Crystal  Symmetry  Case  expt.  Theory  Remark  Result
Cu3SbS4  P-43m  -  -  r²SCAN  -  lowest optical phonon at the zone centre (negative if imaginary) 74.98 cm⁻¹
LiNbOsPb  F-43m  -  -  r²SCAN  -  lowest optical phonon at the zone centre (negative if imaginary) 149.0 cm⁻¹; mean electronic relative permittivity 24.39; long-wavelength refractive index (mean over directions) 4.939; birefringence (extraordinary less ordinary index) 0.000
O2SrZn  P3121  -  -  BEEF-vdW  -  lowest optical phonon at the zone centre (negative if imaginary) 29.32 cm⁻¹
HgZn3S4  Cm  at 2 GPa  -  GGA-PBEsol  -  lowest optical phonon at the zone centre (negative if imaginary) 28.67 cm⁻¹
Au2CrPd  P4/mmm  -  -  r²SCAN  -  lowest optical phonon at the zone centre (negative if imaginary) 93.84 cm⁻¹
KGeO6I  P312  +1.2% uniaxial strain along [1-100]  -  r²SCAN+D3(BJ)  -  lowest optical phonon at the zone centre (negative if imaginary) 114.7 cm⁻¹; mean electronic relative permittivity 2.928; long-wavelength refractive index (mean over directions) 1.711
Au2InY  Fm-3m  keeping the ZrAu2In lattice  -  r²SCAN  -  lowest optical phonon at the zone centre (negative if imaginary) 81.67 cm⁻¹; electron-phonon coupling constant λ 0.612; electrons' mean free path at 300 K 7.213 nm
AsAuCa2  R3m  keeping the Ba2AuAs lattice  -  GGA-PBEsol  -  lowest optical phonon at the zone centre (negative if imaginary) 32.74 cm⁻¹
P2ScY2Zr  Immm  -  -  HSE06  -  lowest optical phonon at the zone centre (negative if imaginary) 124.7 cm⁻¹
AgPt  P4/nmm  -  -  HSE12  -  lowest optical phonon at the zone centre (negative if imaginary) 76.37 cm⁻¹
CaFeMnP2  I-4m2  -  -  MACE-MPA-0 (machine-learned potential)  doubtful: it relaxed to a cell whose proportions differ from the given one's by over 8%  lowest optical phonon at the zone centre (negative if imaginary) 168.2 cm⁻¹
BCl2KO3Zn2  R32  (0001) biaxial strain, ε∥ = +1.5%, ε⊥ = 0  -  PBE0  -  lowest optical phonon at the zone centre (negative if imaginary) 48.56 cm⁻¹
Bi2Na2O2SSe  P4mm  +1.5% strain applied along the [001] axis  -  r²SCAN+D4  -  lowest optical phonon at the zone centre (negative if imaginary) -33.99 cm⁻¹; mean electronic relative permittivity 7.148; long-wavelength refractive index (mean over directions) 2.674
CN2Ta2Zr  P3m1  -  -  r²SCAN  -  lowest optical phonon at the zone centre (negative if imaginary) 89.59 cm⁻¹
Ge2Mo2TaTi  P4mm  -  -  SevenNet-0 (machine-learned potential)  -  lowest optical phonon at the zone centre (negative if imaginary) 69.76 cm⁻¹
Br6INa  R-3  -  -  GGA-PBEsol  doubtful  lowest optical phonon at the zone centre (negative if imaginary) 34.72 cm⁻¹
As3Cd2Cs4Mg2P  Fmm2  -  -  GGA-PBEsol  -  lowest optical phonon at the zone centre (negative if imaginary) 53.32 cm⁻¹
CoGe2IrLa  I-4m2  -  -  GGA-PBEsol  -  lowest optical phonon at the zone centre (negative if imaginary) 111.7 cm⁻¹
BiPb2SbSe5  Cm  -  -  GGA-PBEsol  -  lowest optical phonon at the zone centre (negative if imaginary) -42.54 cm⁻¹
N2STi2  Cmc21  -2% strain applied along the [001] axis  -  GGA-PBEsol  -  lowest optical phonon at the zone centre (negative if imaginary) 68.38 cm⁻¹; mean electronic relative permittivity 8.141; long-wavelength refractive index (mean over directions) 2.853
Al2Ga3Sb5  R3m  -  -  r²SCAN  -  lowest optical phonon at the zone centre (negative if imaginary) 34.67 cm⁻¹; mean lattice thermal conductivity at 300 K 35.26 W/(m K); lattice thermal conductivity across the c axis at 300 K 37.66 W/(m K); mean lattice thermal conductivity at 300 K with a single isotope of each element 36.01 W/(m K)
Bi2GeIn4S  I-42m  -  -  GGA-PBEsol  -  lowest optical phonon at the zone centre (negative if imaginary) 27.79 cm⁻¹
stannite Cu2GeTe4Zn  -  +1.5% strain along [100], no Poisson relaxation  -  GGA-PBEsol  -  lowest optical phonon at the zone centre (negative if imaginary) 52.64 cm⁻¹
In4Ga3P3As4  R3m  +3% uniaxial strain along [0001], other dimensions held  -  GGA-PBEsol  -  lowest optical phonon at the zone centre (negative if imaginary) 29.42 cm⁻¹
AgAlS2  P3m1  ε_biax = -1% in the (10-10) plane  -  HSE06  -  lowest optical phonon at the zone centre (negative if imaginary) 36.19 cm⁻¹
Te4TiZr  P2/m  +1.8% [010]/[100] shear strain  -  HSE06+D3(BJ)  -  lowest optical phonon at the zone centre (negative if imaginary) 66.23 cm⁻¹
Na2TeI6  P-31m  -  -  rVV10  -  lowest optical phonon at the zone centre (negative if imaginary) 18.74 cm⁻¹
Al2B3N5  R3m  -2.25% biaxial strain in the (0001) plane  -  r²SCAN  -  lowest optical phonon at the zone centre (negative if imaginary) 141.8 cm⁻¹; mean lattice thermal conductivity at 300 K 125.2 W/(m K); lattice thermal conductivity across the c axis at 300 K 159.5 W/(m K); mean lattice thermal conductivity at 300 K with a single isotope of each element 133.1 W/(m K)
AlGa3In2P6  P3m1  -  -  r²SCAN  -  lowest optical phonon at the zone centre (negative if imaginary) 42.09 cm⁻¹; mean lattice thermal conductivity at 300 K 37.70 W/(m K); lattice thermal conductivity across the c axis at 300 K 44.16 W/(m K); mean lattice thermal conductivity at 300 K with a single isotope of each element 38.51 W/(m K)
OSr  P63/mmc  P63/mmc starting geometry  OSr (Fm-3m): electronic permittivity = 3.31 (square of refractive index, labelled sodium D line), refractive index = 1.87 (average index)  r²SCAN  -  lowest optical phonon at the zone centre (negative if imaginary) 125.9 cm⁻¹; mean electronic relative permittivity 3.156; long-wavelength refractive index (mean over directions) 1.776; birefringence (extraordinary less ordinary index) 0.006
GaPt2Zn  I4/mmm  -  -  PET-OMat-S (machine-learned potential)  -  lowest optical phonon at the zone centre (negative if imaginary) 37.62 cm⁻¹
SSeSnZn  Cm  -  -  r²SCAN  -  lowest optical phonon at the zone centre (negative if imaginary) 32.20 cm⁻¹; mean electronic relative permittivity 5.980; long-wavelength refractive index (mean over directions) 2.445